DFT results

Calculations on 54HfO2·25.4ZrO2·14.8SiO2·5.8Ta2O5 glass with r2SCAN+rVV10 (remark: a learned potential made the glass) yield a mass density ρm of 7.308 g/cc, a Young's modulus of 126.957 GPa, a ⟨CN_cation⟩ of 6.050, an average bond length of 2.055 angstrom and an E_form of -3.511 eV per atom.

With r2SCAN, we obtain for half-Heusler LuNiBi in F-43m, no. 216 a bismuth 6s band centre (filled states only, valence band top at zero) of -11.85 eV, a Bi 6p PDOS per atom integrated over occupied states of 3.7 and a bismuth 6p band centre (filled states only, valence band top at zero) of -3.62 eV.